Computed values

compound	symmetry	case	theory	charge-state 0 formation energy (E_F at the VB maximum) [eV]
Ca8AsP3I4	No. 166	P-on-As antisite (P_As), under the most favorable growth conditions for the defect	r2SCAN+rVV10 with HSE06 band edges	0.01